DFT results

r2SCAN run on Al3C in R-3m finished: phonon resistivity ρ_ph perpendicular to c at T = 300 K = 8.007 micro-ohm cm, phonon-limited electrical resistivity ρ_c at 300 K = 16.86 micro-ohm cm, electron-phonon coupling constant λ = 0.478, conduction-electron mean free path at 300 K = 12.57 nm
PBEsol run on MgZr3 in P63/mmc (remark: doubtful) finished: phonon resistivity ρ_ph perpendicular to c at T = 300 K = 118.1 micro-ohm cm, phonon-limited electrical resistivity ρ_c at 300 K = 100.7 micro-ohm cm, electron-phonon coupling constant λ = 0.891, conduction-electron mean free path at 300 K = 1.476 nm
PBEsol run on Sc4IrPd3 in P4/mmm (remark: doubtful) finished: phonon resistivity ρ_ph perpendicular to c at T = 300 K = 14.10 micro-ohm cm